First-principles data

When erbium chromite (ErCrO$_{3}$) [No. 62] is calculated with HSE12, the maximum site-projected spin moment is 2.978 μB. Experiment gives ErCrO3 (Pnma) an ordered moment of 5.2 μB (for Er, 4.2 K).

When Al$_{4}$HfC$_{4}$ [No. 166] is calculated with r²SCAN, the magnetic moment per atom is 0.00 μB per atom.

We ran r²SCAN on ordered ZnTe$_{0.25}$Se$_{0.5}$S$_{0.25}$ [No. 121] and found that its electron polaron coupling constant α is 0.375, its electron polaron binding energy E$_{p}$ is 12 meV, its electron-polaron mass m$_{pol}$ is 0.15 m_0, its hole–LO-phonon Fröhlich coupling α$_{h}$ is 0.735, its binding energy of the hole polaron is 24 meV and its mean energy of the longitudinal polar phonons is 32 meV.

We ran r2SCAN+rVV10 on K3AcNp2Te6 [C2/m] and found that its average electron effective mass is 0.53 m_0.

We ran r2SCAN+rVV10 on SnGe2Te3 [P-3m1] and found that its theoretical E$_{g}$ (direct) is 0.07 eV and its theoretical band gap in the presence of spin-orbit coupling is 0.00 eV.

When Cr$_{6}$O [No. 162] is calculated with r²SCAN, the average volume per atom is 10.7 A^3/atom.

We ran N12 on AuPtPd$_{2}$ [No. 123] and found that its frequency of the lowest Γ-point optical mode (negative values denote imaginary frequencies) is 90.65 1/cm.

We ran HSE06 on strontium tetraborate (SrB$_{4}$O$_{7}$) [No. 31] and found that its theoretical E$_{g}$ (direct) is 9.57 eV and its energy above the lowest-energy combination of other phases is -6 meV per atom.

We ran r²SCAN on a random substitutional alloy of CuB0.5Fe0.5S2 [I-42d] and found that its ΔH$_{mix}$ is 25.5 meV per atom, its regular-solution interaction parameter is 0.408 eV per shared site, its net spin moment m$_{s}$ is 0.00 μB per atom, its ρ is 4.18 g/cm^3 and its excess volume over the linear Vegard interpolation between end members is 0.1 %.

When NaPuH$_{2}$F$_{6}$ [No. 14] is calculated with r²SCAN, the magnitude of the spin contribution to the plutonium magnetic moment in the presence of SOC is 4.28 μB.

When ordered BaMg$_{0.5}$Cd$_{0.5}$ZnSe$_{3}$ [No. 12] (+0.8% (010) biaxial strain) is calculated with PBEsol, the strain energy is 0.622 meV per atom and the direction-averaged in-plane stress σ$_{ip}$ (positive for tension) is 0.493 GPa.

We ran HSE06 on InBaP [No. 194] and found that its theoretical band gap E$_{g}$ is 0.00 eV.

When FeMnB$_{2}$ [No. 38] is calculated with PBEsol, the average volume per atom is 7.9 A^3/atom.

We ran SevenNet-0 (machine-learned potential) on MgTi$_{3}$Zr$_{3}$Se$_{2}$ [No. 189] and found that its average volume per atom is 18.6 A^3/atom.

When BiAlPd$_{2}$Hf$_{2}$ [No. 122] is calculated with HSE06 with spin–orbit coupling, the thermoelectric power of the undoped crystal at 300 K is -275 μV K⁻¹, the thermoelectric power of the undoped crystal at 600 K is -143 μV K⁻¹ and the thermoelectric power of the undoped crystal at 900 K is -113 μV K⁻¹.

When BiAu [No. 63] is calculated with r²SCAN, the energy width ΔE of the hyperbolic window is 0.00 eV and the mean imaginary part of the interband dielectric function from 800 to 2500 nm is 35.